DFT results

benzene I (C6H6) by r2SCAN+rVV10 => elastic stiffness C11 12.5 GPa, elastic stiffness C12 9.3 GPa, elastic stiffness C13 6.7 GPa, elastic stiffness C22 13.8 GPa, elastic stiffness C23 6.3 GPa, elastic stiffness C33 16.2 GPa
Ir1 Rh1 Y1 [Imma] by r²SCAN => elastic stiffness C44 99.5 GPa, elastic stiffness C55 94.7 GPa, elastic stiffness C66 60.6 GPa
As1 Mg1 O6 Sb1 [P-31c] by r²SCAN => elastic stiffness C11 338 GPa, elastic stiffness C12 140 GPa, elastic stiffness C13 58.1 GPa, elastic stiffness C33 171 GPa, elastic stiffness C44 60.4 GPa, elastic stiffness C15 -5.2 GPa
Al1 Mg3 Mo5 Na1 O20 [P-1] by r²SCAN => elastic stiffness C24 3.4 GPa, elastic stiffness C25 -0.7 GPa, elastic stiffness C26 9.2 GPa, elastic stiffness C34 -9.2 GPa, elastic stiffness C35 -3.3 GPa, elastic stiffness C36 0.5 GPa